Calculated properties

monoclinic BaMgSiS4 in P21/m, electrons as charge carriers by r2SCAN + spin-orbit coupling => Seebeck coefficient at 900 K and a carrier concentration of 1e+18 cm⁻³ -761 uV/K, Seebeck coefficient at 900 K and a carrier concentration of 1e+19 cm⁻³ -562 uV/K, Seebeck coefficient at 900 K and a carrier concentration of 1e+20 cm⁻³ -364 uV/K, Seebeck coefficient at 900 K and a carrier concentration of 1e+21 cm⁻³ -170 uV/K